HSE06 hybrid DFT predicts that PuB6 (P4/mmm) has a net magnetic moment per f.u. of 0.00 Bohr magnetons.
r2SCAN+rVV10 predicts that K15BaO(CN2)7(OH) (Cm) has a net magnetic moment per f.u. of 0.00 Bohr magnetons.
GGA-PBEsol gives Sr3Mo2Se7 (strontium molybdenum selenide) (I4/mmm) (remark: another spin order may be lower) a net magnetic moment per f.u. of 2.92 Bohr magnetons.
r2SCAN+rVV10 gives LaHfTaO6 (lanthanum hafnium tantalum oxide) (P21/m) a net magnetic moment per f.u. of 0.00 Bohr magnetons.
r2SCAN+rVV10 predicts that Sc3Zr2Sb3 (scandium zirconium antimonide) (P63/mcm) has a net magnetic moment per f.u. of 0.00 Bohr magnetons.
rSCAN gives TiNiCoAl (P4mm) (remark: another spin order may be lower) a net magnetic moment per f.u. of 1.30 Bohr magnetons.
GGA-PBE gives W3Fe2C (tungsten iron carbide) (P4132) (remark: another spin order may be lower) a net magnetic moment per f.u. of 4.0 Bohr magnetons.
r2SCAN+rVV10 predicts that BeSi4Te (P3m1) has a net magnetic moment per f.u. of 0.00 Bohr magnetons.
GGA-PBE gives TiTa2Ru3 intermetallic (P-3m1) a net magnetic moment per f.u. of 0.00 Bohr magnetons.
revPBE gives CoNi2Cu2 (R-3m) (remark: other calculations of this phase find no net moment) a net magnetic moment per f.u. of 2.87 Bohr magnetons.
r2SCAN+rVV10 predicts that FeHfNS2 (C2/m) has a net magnetic moment per f.u. of 0.00 Bohr magnetons.
r2SCAN+U gives CoF4 (I41/a) a net magnetic moment per f.u. of 3.0 Bohr magnetons.
r2SCAN meta-GGA predicts that Na3CeCr2Se6 (sodium cerium chromium selenide) (C2/m) has a net magnetic moment per f.u. of 7.00 Bohr magnetons.
GGA-PBEsol gives HfGeO4 (I41/a) a net magnetic moment per f.u. of 0.00 Bohr magnetons.
GGA-PBEsol predicts that Fe4Co3Pd intermetallic (I41/amd) (remark: another spin order may be lower) has a net magnetic moment per f.u. of 16.70 Bohr magnetons.
r2SCAN meta-GGA predicts that BeCN2 (Cmc21) has a net magnetic moment per f.u. of 0.00 Bohr magnetons.
GGA-PBE predicts that CrFeSeTe (P3m1) (remark: another spin order may be lower) has a net magnetic moment per f.u. of 4.00 Bohr magnetons.
r2SCAN meta-GGA gives NaPd3AsP5 (C2/c) a net magnetic moment per f.u. of 0.00 Bohr magnetons.
mBEEF gives Fe3Ni5 intermetallic (P2/m) (remark: another spin order may be lower) a net magnetic moment per f.u. of 12.33 Bohr magnetons.
r2SCANh predicts that Lu4BiTa11O36 (lutetium bismuth tantalum oxide) (P-1) has a net magnetic moment per f.u. of 0.00 Bohr magnetons.
r2SCAN meta-GGA predicts that Fe4Ni3 intermetallic (P-1) has a net magnetic moment per f.u. of 13.36 Bohr magnetons.
r2SCAN meta-GGA gives LiFe2OF5 (Pc) a net magnetic moment per f.u. of 0.00 Bohr magnetons.
r2SCAN meta-GGA gives NaMnSb (P4/nmm) a net magnetic moment per f.u. of 0.00 Bohr magnetons.
r2SCAN meta-GGA gives Sc3AlN4 (scandium aluminum nitride) (P3m1) a net magnetic moment per f.u. of 0.00 Bohr magnetons.